DFT results

[r2SCAN] Sc2Mn3Ir [C2/m, No. 12]: energy above hull = 0.0 meV/atom, cohesive energy = 4.62 eV/atom, states at Fermi level = 0.74 per eV per atom, unenhanced Sommerfeld coefficient = 10.44 mJ/(mol K²), density = 7.59 g/cm³, formation energy with spin-orbit coupling = -0.475 eV/atom
[r2SCAN] Hf3Re2Zn [P4/mmm]: energy above hull = 3 meV/atom, cohesive energy = 6.32 eV/atom, states at Fermi level = 0.58 per eV per atom, unenhanced Sommerfeld coefficient = 8.22 mJ/(mol K²), density = 15.2 g/cm³, formation energy with spin-orbit coupling = -0.366 eV/atom
[r2SCAN] Ca3Pt7Zn2 [R-3m]: energy above hull = 16 meV/atom, cohesive energy = 4.99 eV/atom, states at Fermi level = 0.51 per eV per atom, unenhanced Sommerfeld coefficient = 14.5 mJ/(mol K²), density = 12.33 g/cm³, formation energy with spin-orbit coupling = -0.882 eV/atom
[r2SCAN] ZrZnAl [Imma]: energy above hull = 0.0 meV/atom, cohesive energy = 4.10 eV/atom, states at Fermi level = 0.48 per eV per atom, unenhanced Sommerfeld coefficient = 3.36 mJ/(mol K²), density = 5.97 g/cm³